First-principles data

When TiAl3 in I4/mmm is calculated with r²SCAN, the electrons per atom (filled shells, Ti 3d) is 3.2, the band centre from the Fermi level (filled shells, Ti 3d) is -1.63 eV, the electrons per atom (filled shells, Al 3p) is 2.2 and the band centre from the Fermi level (filled shells, Al 3p) is -3.74 eV.
We ran r²SCAN on monoclinic AmGeF7 in P2_1 and found that its electrons per atom (filled shells, Ge 4p) is 0.7, its band centre from the valence band top (filled shells, Ge 4p) is -7.32 eV, its electrons per atom (filled shells, F 2p) is 5.5 and its band centre from the valence band top (filled shells, F 2p) is -4.91 eV.
When tetragonal SrPd9As2 in I4_1/amd is calculated with r²SCAN, the electrons per atom (filled shells, Pd 4d) is 9.3, the band centre from the Fermi level (filled shells, Pd 4d) is -2.81 eV, the electrons per atom (filled shells, As 4s) is 1.7, the band centre from the Fermi level (filled shells, As 4s) is -11.88 eV, the electrons per atom (filled shells, As 4p) is 3.4 and the band centre from the Fermi level (filled shells, As 4p) is -5.09 eV.
When monoclinic Rb2Pb2PaS6 in C2/m is calculated with r2SCAN+rVV10, the electrons per atom (filled shells, Rb 4p) is 6.0, the band centre from the Fermi level (filled shells, Rb 4p) is -10.44 eV, the electrons per atom (filled shells, Pb 6s) is 1.8, the band centre from the Fermi level (filled shells, Pb 6s) is -6.49 eV, the electrons per atom (filled shells, Pb 6p) is 1.6 and the electrons per atom (filled shells, Pa 6d) is 2.8.
We ran r²SCAN on monoclinic Cu2HgSiSeS3 in Cm and found that its electrons per atom (filled shells, Cu 3d) is 9.8, its band centre from the valence band top (filled shells, Cu 3d) is -1.70 eV, its electrons per atom (filled shells, Hg 5d) is 10, its band centre from the valence band top (filled shells, Hg 5d) is -7.28 eV, its electrons per atom (filled shells, Si 3p) is 2.2 and its electrons per atom (filled shells, Se 4p) is 4.7.
When tetragonal BaPtZnSn2 in P4/nmm is calculated with r²SCAN, the electrons per atom (filled shells, Ba 5p) is 6.0, the band centre from the Fermi level (filled shells, Ba 5p) is -13.54 eV, the electrons per atom (filled shells, Pt 5d) is 9.1, the band centre from the Fermi level (filled shells, Pt 5d) is -3.43 eV, the electrons per atom (filled shells, Zn 3d) is 10 and the band centre from the Fermi level (filled shells, Zn 3d) is -7.42 eV.
We ran r2SCAN+U+rVV10 on monoclinic NH4FePO4·H2O in Pc and found that its electrons per atom (filled shells, N 2p) is 4.2, its band centre from the valence band top (filled shells, N 2p) is -8.85 eV, its electrons per atom (filled shells, H 1s) is 0.4, its band centre from the valence band top (filled shells, H 1s) is -9.07 eV, its electrons per atom (filled shells, Fe 3d) is 6.2 and its band centre from the valence band top (filled shells, Fe 3d) is -3.21 eV.
When cubic La3Pd6Zn2 in Im-3m is calculated with r²SCAN, the electrons per atom (filled shells, La 5d) is 2.2, the band centre from the Fermi level (filled shells, La 5d) is -2.43 eV, the electrons per atom (filled shells, La 4f) is 0.2, the band centre from the Fermi level (filled shells, La 4f) is -2.54 eV, the electrons per atom (filled shells, Pd 4d) is 9.3 and the band centre from the Fermi level (filled shells, Pd 4d) is -3.16 eV.
When cubic LaOs4As12 in Im-3 is calculated with r²SCAN, the electrons per atom (filled shells, La 5d) is 2.0, the electrons per atom (filled shells, La 4f) is 0.3, the band centre from the Fermi level (filled shells, La 4f) is -1.29 eV, the electrons per atom (filled shells, Os 5d) is 7.1, the band centre from the Fermi level (filled shells, Os 5d) is -2.10 eV and the electrons per atom (filled shells, As 4s) is 1.6.
When orthorhombic SrAg5Zn2 in Immm is calculated with r²SCAN, the electrons per atom (filled shells, Ag 4d) is 9.9, the band centre from the Fermi level (filled shells, Ag 4d) is -4.92 eV, the electrons per atom (filled shells, Zn 3d) is 10 and the band centre from the Fermi level (filled shells, Zn 3d) is -7.63 eV.
We ran r²SCAN on DyZnIn in P63/mmc and found that its electrons per atom (filled shells, Dy 5d) is 2.3, its band centre from the Fermi level (filled shells, Dy 5d) is -1.99 eV, its electrons per atom (filled shells, Zn 3d) is 9.9, its band centre from the Fermi level (filled shells, Zn 3d) is -7.42 eV, its electrons per atom (filled shells, In 5s) is 1.3 and its band centre from the Fermi level (filled shells, In 5s) is -6.03 eV.
When Nb2FePt in P4/mmm is calculated with r²SCAN, the electrons per atom (filled shells, Nb 4d) is 4.3, the band centre from the Fermi level (filled shells, Nb 4d) is -2.50 eV, the electrons per atom (filled shells, Fe 3d) is 6.7, the band centre from the Fermi level (filled shells, Fe 3d) is -2.25 eV, the electrons per atom (filled shells, Pt 5d) is 8.9 and the band centre from the Fermi level (filled shells, Pt 5d) is -3.94 eV.
When Zr2TcRu in Fm-3m is calculated with r²SCAN, the electrons per atom (filled shells, Zr 4d) is 3.0, the band centre from the Fermi level (filled shells, Zr 4d) is -2.18 eV, the electrons per atom (filled shells, Tc 4d) is 6.3, the band centre from the Fermi level (filled shells, Tc 4d) is -1.63 eV, the electrons per atom (filled shells, Ru 4d) is 7.4 and the band centre from the Fermi level (filled shells, Ru 4d) is -2.21 eV.
We ran r²SCAN on tetragonal V2NiGa in P4/mmm and found that its electrons per atom (filled shells, V 3d) is 4.0, its band centre from the Fermi level (filled shells, V 3d) is -1.66 eV, its electrons per atom (filled shells, Ni 3d) is 8.8, its band centre from the Fermi level (filled shells, Ni 3d) is -2.04 eV, its electrons per atom (filled shells, Ga 4s) is 1.2 and its band centre from the Fermi level (filled shells, Ga 4s) is -7.34 eV.
We ran r²SCAN on tetragonal YCoRuB2 in I-4m2 and found that its electrons per atom (filled shells, Y 4d) is 1.9, its band centre from the Fermi level (filled shells, Y 4d) is -2.91 eV, its electrons per atom (filled shells, Co 3d) is 7.9, its band centre from the Fermi level (filled shells, Co 3d) is -1.83 eV, its electrons per atom (filled shells, Ru 4d) is 7.3 and its band centre from the Fermi level (filled shells, Ru 4d) is -3.37 eV.
When Al2Te3 in R3 is calculated with r2SCAN+rVV10, the electrons per atom (filled shells, Al 3p) is 1.8, the electrons per atom (filled shells, Te 5s) is 1.7, the band centre from the valence band top (filled shells, Te 5s) is -11.25 eV, the electrons per atom (filled shells, Te 5p) is 4.4 and the band centre from the valence band top (filled shells, Te 5p) is -2.82 eV.
We ran r²SCAN on orthorhombic ordered AgIn1.5Ga4.5 in Immm and found that its electrons per atom (filled shells, Ag 4d) is 9.7, its band centre from the Fermi level (filled shells, Ag 4d) is -5.49 eV, its electrons per atom (filled shells, In 5s) is 1.3, its band centre from the Fermi level (filled shells, In 5s) is -4.13 eV, its electrons per atom (filled shells, In 5p) is 1.5 and its band centre from the Fermi level (filled shells, In 5p) is -4.23 eV.
When Bi2Pd2O7 in Fd-3m is calculated with r²SCAN, the electrons per atom (filled shells, O 2p) is 4.9 and the band centre from the valence band top (filled shells, O 2p) is -3.59 eV.
We ran r2SCAN+rVV10 on monoclinic C12H10Na2O6P2 in C2/c and found that its electrons per atom (filled shells, H 1s) is 0.6, its band centre from the valence band top (filled shells, H 1s) is -5.78 eV, its electrons per atom (filled shells, C 2p) is 2.9, its band centre from the valence band top (filled shells, C 2p) is -4.32 eV, its electrons per atom (filled shells, P 3p) is 1.3 and its band centre from the valence band top (filled shells, P 3p) is -5.75 eV.
We ran r²SCAN on Hf3In in I4/mmm and found that its electrons per atom (filled shells, Hf 5d) is 3.0, its band centre from the Fermi level (filled shells, Hf 5d) is -1.53 eV, its electrons per atom (filled shells, In 5s) is 1.1, its band centre from the Fermi level (filled shells, In 5s) is -6.41 eV, its electrons per atom (filled shells, In 5p) is 2.5 and its band centre from the Fermi level (filled shells, In 5p) is -2.64 eV.
When rhombohedral LaPdAgZn in R3m is calculated with r²SCAN, the electrons per atom (filled shells, Ag 4d) is 9.8, the band centre from the Fermi level (filled shells, Ag 4d) is -5.46 eV, the electrons per atom (filled shells, Zn 3d) is 10 and the band centre from the Fermi level (filled shells, Zn 3d) is -7.49 eV.
When tetragonal Y3MgPd4 in P4/mmm is calculated with r²SCAN, the electrons per atom (filled shells, Y 4d) is 2.0, the band centre from the Fermi level (filled shells, Y 4d) is -2.55 eV, the electrons per atom (filled shells, Pd 4d) is 9.4 and the band centre from the Fermi level (filled shells, Pd 4d) is -3.36 eV.
When hexagonal SrCo2In9 in P6/mmm is calculated with r²SCAN, the electrons per atom (filled shells, Co 3d) is 8.0, the band centre from the Fermi level (filled shells, Co 3d) is -1.56 eV, the electrons per atom (filled shells, In 5s) is 1.1, the band centre from the Fermi level (filled shells, In 5s) is -5.70 eV, the electrons per atom (filled shells, In 5p) is 2.1 and the band centre from the Fermi level (filled shells, In 5p) is -3.53 eV.
We ran r²SCAN on tetragonal LaAu2Ga2 in I4/mmm and found that its electrons per atom (filled shells, La 5d) is 2.1, its band centre from the Fermi level (filled shells, La 5d) is -2.33 eV, its electrons per atom (filled shells, La 4f) is 0.1, its band centre from the Fermi level (filled shells, La 4f) is -1.99 eV, its electrons per atom (filled shells, Au 5d) is 9.6 and its band centre from the Fermi level (filled shells, Au 5d) is -4.89 eV.